First-principles data

[Boltzmann equation in r2SCAN, with O's mass set to 4] kyanite (Al2O5Si), temperature: 300, mass of: O, mass: 4.0: wave-like tunneling fraction of the lattice thermal conductivity at room temperature from the Boltzmann transport equation in r2SCAN with the mass of one element altered = 1.14 %, four-phonon scattering fraction for heat-carrying modes at room temperature from the Boltzmann transport equation with r2SCAN and an altered atomic mass for one element = 2.0 %, Λ50 at room temperature (phonon BTE, r2SCAN, mass of one element changed) = 195.7 nm, κL along a at room temperature (BTE, r2SCAN, one element's mass modified) = 38.67 W/m-K, κL along b at room temperature (r2SCAN, phonon BTE, modified mass for one element) = 43.93 W/m-K, κL along c at room temperature (r2SCAN BTE, mass of one atomic species changed) = 44.07 W/m-K